compound	space group	method	remark	total spin moment [μB per formula unit]
AsOPuSe2	Pccm	r2SCAN	-	4.71
Cu3Rh	Cmmm	r2SCAN	-	0.00
Eu2Pt3Si5	Ibam	r2SCAN	-	0.00
AsAuTe	Pca21	optB88-vdW	-	0.00
Co2Fe5Ni	P4/mmm	r2SCAN	-	18.60
O8P2Zn3	P1	r2SCAN+rVV10	-	0.00
CsGeSb3Sn2	Pnma	HSE06	-	0.00
Co4NiPd	Cm	mBEEF	another spin order may be lower	8.42
TiMn6Ge6	P6/mmm	r2SCAN	-	13.03
Al2TaTi	P4/mmm	OFR2	-	0.00
AsTeZr	P4/nmm	r2SCAN+D4	-	0.00
AgAs2In3Te2	P-4m2	r2SCAN+rVV10	-	0.00
Ba3EuSi8	Cmmm	PBEsol	another spin order may be lower	6.82
CuRh	Pm-3m	r2SCAN+SOC	another spin order may be lower	1.15
CoIr	I41/amd	PBEsol	-	0.80
Co5Ti	Cmmm	PBEsol+SOC	-	5.56